We ran r2SCAN+U on Sm2Co(SO4)2(TeO3)2 (P-1) and found that its absolute local spin moment on Co with SOC included and 4f moments omitted is 2.63 μB and its net non-4f spin moment including spin–orbit interaction is 3.00 μB per formula unit.